Simulation summary

r²SCAN+rVV10 shifted to the HSE06 gap predicts that C₁₀H₁₆N₂O₈Pd (No. 1) has a direct absorption edge (α = 1 μm⁻¹) of 5.18 eV, a calculated onset–gap separation (E_onset − E_gap) of 0.60 eV, a direct absorption edge (α = 10 μm⁻¹) of 5.49 eV, an α at 589 nm (direct transitions only) of 0.00 per μm and a photovoltaic efficiency limit of a 0.5 μm film from direct optical transitions of 0.0 %.